Simulation summary

With r2SCAN, we obtain for orthorhombic TlF3 (Pnma, orthorhombic) a highest mode slope of 3.5 cm-1/GPa, a highest mode Gruneisen parameter of 0.45, a least Gruneisen parameter of modes from 50 cm-1 of -1.2 and a bulk modulus of 65 GPa. With r2SCAN, we obtain for MgTi2O5 (Cmc21) a highest mode slope of 4.7 cm-1/GPa, a highest mode Gruneisen parameter of 1.02, a least Gruneisen parameter of modes from 50 cm-1 of -3.9 and a bulk modulus of 174 GPa. When MgTi2O5 (karrooite, pseudobrookite type, Cmcm) is measured, the bulk modulus is 165 GPa (ordered cations, isothermal, K' fixed at 4, high-pressure X-ray diffraction). With r2SCAN, we obtain for orthorhombic SrZnO2 (Pnma, orthorhombic) a highest mode slope of 5.2 cm-1/GPa, a highest mode Gruneisen parameter of 0.83, a least Gruneisen parameter of modes from 50 cm-1 of 0.08 and a bulk modulus of 103 GPa. Calculations on cubic HfSnF6 (Fm-3m, cubic) with r2SCAN yield a highest mode slope of 11.2 cm-1/GPa, a highest mode Gruneisen parameter of 0.99, a least Gruneisen parameter of modes from 50 cm-1 of -4.2 and a bulk modulus of 55 GPa. With r2SCAN, we obtain for trigonal Sr3P6O6N8 (P-3, trigonal) a highest mode slope of 2.3 cm-1/GPa, a highest mode Gruneisen parameter of 0.17, a least Gruneisen parameter of modes from 50 cm-1 of 0.08 and a bulk modulus of 93 GPa. With r2SCAN, we obtain for Nd2RhSi3 (P6/mmm) a highest mode slope of 7.8 cm-1/GPa, a highest mode Gruneisen parameter of 1.86, a least Gruneisen parameter of modes from 50 cm-1 of 0.9 and a bulk modulus of 102 GPa. With r2SCAN, we obtain for hexagonal ZnS (P63mc, hexagonal) a highest mode slope of 4.8 cm-1/GPa, a highest mode Gruneisen parameter of 1.11, a least Gruneisen parameter of modes from 50 cm-1 of -1.1 and a bulk modulus of 79 GPa. Measurements on ZnS (sphalerite, F-43m) find a bulk modulus of 76.5 GPa (isothermal). Calculations on Nb2CP MAX phase with r2SCAN yield a highest mode slope of 3.8 cm-1/GPa, a highest mode Gruneisen parameter of 1.46, a least Gruneisen parameter of modes from 50 cm-1 of 1.15 and a bulk modulus of 231 GPa. Calculations on tetragonal MgCoGe (P4/nmm, tetragonal) with r2SCAN yield a highest mode slope of 6.3 cm-1/GPa, a highest mode Gruneisen parameter of 1.89 and a bulk modulus of 89 GPa. With r2SCAN+U, we obtain for triclinic BaFe2(PO4)2 (P1, triclinic) a highest mode slope of 6.4 cm-1/GPa, a highest mode Gruneisen parameter of 0.36, a least Gruneisen parameter of modes from 50 cm-1 of 0.0 and a bulk modulus of 66 GPa. With r2SCAN, we obtain for rhombohedral BaCa6O(PO4)4 (R-3m, rhombohedral) a highest mode slope of 6.1 cm-1/GPa, a highest mode Gruneisen parameter of 0.56, a least Gruneisen parameter of modes from 50 cm-1 of -2.6 and a bulk modulus of 99 GPa. With r2SCAN, we obtain for Y2Ni2In (Cmmm) a highest mode slope of 3.3 cm-1/GPa, a highest mode Gruneisen parameter of 1.28, a least Gruneisen parameter of modes from 50 cm-1 of 1.0 and a bulk modulus of 84 GPa.